Calculated properties

r2SCAN gives In3Ga3As2Bi4 in Pmm2 (remark: metallic, and in good metals electrons carry most of the heat; the lattice part leaves out scattering by electrons, so may be too high) a lowest ω_opt(Γ) (< 0 if imaginary) of 19.26 cm⁻¹, a direction-averaged lattice contribution to the thermal conductivity at room temperature of 2.988 W/(m K) and a mean phonon thermal conductivity κ_ph at room temperature, excluding phonon-isotope scattering of 2.996 W/(m K). LDA gives Cd4Zn2Se3STe2 in C2, monoclinic (remark: doubtful: it includes the strain energy of another functional's geometry) a formation energy of -0.49 eV per atom. r2SCAN gives KAg3Se2 in C2/m, monoclinic a rate of change of the band gap with pressure of -6.8 meV/GPa, a calculated dE_g/d ln V of 0.22 eV, a calculated volume deformation potential of the minimum direct band gap of -0.63 eV and a bulk modulus −V(∂P/∂V) of 32.1 GPa. r2SCAN predicts that CrCo31Si15B in Pm has a formation energy of -0.27 eV per atom. r²SCAN+rVV10 gives Sb2AsP in R3m, rhombohedral a shear modulus of 30.9 GPa, an elastic modulus of 75.3 GPa, a Poisson's ratio (μ) of 0.22, a calculated density of 5.82 g/cc, a bulk modulus −V(∂P/∂V) of 36.5 GPa and a universal anisotropy index A^U of 3.3. r²SCAN+rVV10 predicts that a random solid solution of Bi2Te1.133Se1.867 in R-3m, rhombohedral has an enthalpy of mixing of 14.2 meV per atom, a regular solution parameter Ω of 0.100 eV per shared site, a calculated density of 7.49 g/cc and a relative volume deviation from Vegard's law of 0.7 %. r²SCAN+U+rVV10 gives KCu2MoBr8 in P-1 an electron density-of-states effective mass of 4.5 m₀, an effective density of states in the conduction band at room temperature of 2.4e+20 cm^-3, an energy offset of the next same-spin conduction band of 0.12 eV, a m_h* of 4.8 m₀, a hole DOS effective mass of 7.4 m₀ and a 300 K effective density of valence-band states N_V of 5e+20 cm^-3. Boltzmann equation in r²SCAN gives Cu3TaTe4 in P-43m (temperature: 300) a r2SCAN BTE lattice thermal conductivity at room temperature, averaged over x, y and z of 4.43 W/(m K), a lattice thermal conductivity along the least conductive direction at room temperature (BTE, r2SCAN) of 4.43 W/(m K), a ratio of κ_L in the most conductive direction to that in the least conductive at room temperature (Boltzmann transport, r²SCAN) of 1.00, a mode-averaged phonon linewidth normalized by frequency at room temperature with the r2SCAN meta-GGA of 1.3 % and an off-diagonal share of the lattice thermal conductivity at room temperature from r2SCAN Boltzmann transport of 0.98 %. r2SCAN gives CaPtZn2Si in Imm2, orthorhombic a plasma frequency of 5.74 eV, a Fermi velocity v_F (rms) of 7.32 ×10⁵ m/s, a figure of merit ρ_0λ of 11.2 ×10⁻¹⁶ Ω m², a smallest principal plasma frequency of 5.35 eV, a maximum plasma energy ħω_p of 6.29 eV and a ρλ product along the best axis of 9.26 ×10⁻¹⁶ Ω m². r²SCAN + spin-orbit coupling gives LaGaOSe2 in Pca21, orthorhombic an undoped conductivity σ along lattice vector a divided by scattering time τ at 900 K of 3e-05 ×10¹⁸ per Ω m s, a relaxation-time-normalized electrical conductivity of the undoped crystal parallel to the b axis at 900 K of 7.8e-06 ×10¹⁸ per Ω m s and a relaxation-time-normalized electrical conductivity of the undoped crystal parallel to the c axis at 900 K of 2.9e-05 ×10¹⁸ per Ω m s. r2SCAN predicts that Pt2Ag4Au3 in C2/m, monoclinic has a mean interband ε″ (800–2500 nm) of 29. r²SCAN+rVV10 with HSE06 band edges predicts that Ta2GaC(0001) (P63/mmc)/MgGeN2(010) (Pna21) (remark: this method failed a lab check: a barrier's change between two metals on one substrate) has an n-type Schottky barrier of 1.10 eV and a p-type Schottky barrier of 3.07 eV.